Compound	Symmetry	Case	Theory	Result
cobalt zinc germanide (Co<sub>2</sub>ZnGe<sub>2</sub>)	Pmma, orthorhombic	-	r²SCAN	mean Bader basin volume V<sub>Bader</sub> of Co 11.3 Å³; mean Bader basin volume V<sub>Bader</sub> of Zn 12.0 Å³; mean Bader basin volume V<sub>Bader</sub> of Ge 15.5 Å³
Ca<sub>2</sub>Pt<sub>3</sub>In<sub>5</sub> intermetallic	Cmc2<sub>1</sub>, orthorhombic	-	r²SCAN	Fermi-level density of states 0.46 per eV per atom
Ba<sub>2</sub>Ag<sub>3</sub>AuIn<sub>4</sub> intermetallic	P-4m2, tetragonal	-	r²SCAN	Ba 5d partial density of states at the Fermi level per eV per Ba atom 0.73; Ag 4d partial density of states at the Fermi level per eV per Ag atom 0.061; Au 5d partial density of states at the Fermi level per eV per Au atom 0.099; In 5s partial density of states at the Fermi level per eV per In atom 0.052; In 5p partial density of states at the Fermi level per eV per In atom 0.80
TiSnCl6	C2/m	-	r2SCAN+rVV10 shifted to the HSE06 gap	calculated E<sub>onset</sub> − E<sub>g</sub> 0.05 eV; photon energy at which the direct absorption coefficient reaches 10 μm⁻¹ 1.80 eV; theoretical maximum power conversion efficiency of a 0.5 μm thick solar cell from direct absorption 27.4 %
Zr5NbRu6	Immm	-	r²SCAN	shear modulus of elasticity 84.3 GPa; E 222 GPa; Poisson ratio 0.32; ρ 9.39 g/cm3; bulk modulus B 201 GPa; universal anisotropic index 0.29
Ag6SnF12	R-3	-	r²SCAN	total magnetic moment per atom 0.11 μB per atom
silver zinc gallium telluride (AgZnGaTe<sub>3</sub>)	C222<sub>1</sub>, orthorhombic	bands: hse06, direction: fastest, kelvin: 300, field: 20, length: 50	ensemble Monte Carlo (on r2SCAN's valleys corrected by HSE06)	electron peak velocity v<sub>peak</sub> 1.30 10⁷ cm/s; field strength at which the electron drift velocity rises to 90% of its maximum 6.5 kV/cm; electric field at peak electron drift velocity 8.6 kV/cm; percentage fall in electron velocity from its maximum on doubling the field 38 %; electron drift velocity at 20 kV/cm 0.699 10⁷ cm/s; average electron energy at 20 kV/cm 0.407 eV
EuNi2V2O8	R-3	-	r2SCAN+U	effective mass of conduction electrons within the a–b plane 4.8 mₑ; conduction-band effective mass along c 16 mₑ